DFT results

Sc2RuNi (P4/mmm), at 5 GPa by SevenNet-0 (machine-learned potential) → lowest ω_opt(Γ) (< 0 if imaginary) 69.67 cm-1